Calculated properties

Sr3Al3Ge2SbO14 in P321, trigonal was studied in r2SCAN (remark: signs depend on the cell's orientation), where its electronic part of the linear electro-optic coefficient r11 equals 0.49 pm/V and its electronic part of the linear electro-optic coefficient r41 equals 0.00 pm/V.